| Formula | Space group | System | Theory | Result |
|---|---|---|---|---|
| ZnTe | F-43m | H on Te's site | DD-RSH-CAM | transition level above valence band (+1/-1) 1.68 eV; transition level below conduction band (+1/-1) 1.12 eV; transition level above valence band (-1/-2) 2.35 eV; transition level below conduction band (-1/-2) 0.45 eV; transition level above valence band (-2/-3) 2.75 eV; transition level below conduction band (-2/-3) 0.05 eV |
| Bi4Sr3BaCs4 | I-42m, tetragonal | (001)-plane biaxial strain: -1.6% | r2SCANh | theoretical smallest direct gap 1.509 eV |